Simulation summary

| Formula | Symmetry | Method | Result |
|---|---|---|---|
| MgY2ScC | P4/mmm | r²SCAN | volume of the unit cell (Z = 1) 115.2 Å³ |
| magnesium tin nitride (MgSnN₂) | R3m | PW91 | unit cell volume (hexagonal axes, Z = 3) 178.7 Å³; volume per atom 14.89 Å³ |
| GeSe₂ | I4̄2d | PET-MAD-S 1.6 (machine-learned potential) | unit cell volume 336.6 Å³; number of formula units Z 4 |
| BeAg2GeSe4 | C2 | GGA-PBEsol | cell volume (16 atoms) 358.9 Å³ |
| MnWO₇Se | P2₁/c | HSE06+D3 | unit cell volume (40 atoms) 509.2 Å³; volume per atom 12.73 Å³ |
| gold boride (AuB) | P3̄m1 | SevenNet-l3i5 (machine-learned potential) | unit cell volume 52.33 Å³; number of formula units Z 2 |
| barium titanium ruthenium oxide (Ba₂TiRuO₆) | Fm3̄m | GGA-PBEsol | volume of the unit cell (40 atoms) 500.0 Å³; volume per atom 12.50 Å³ |
| ZnHg₂Se₂Te | Immm | LDA | conventional cell volume (12 atoms) 267.2 Å³; volume per atom 22.27 Å³ |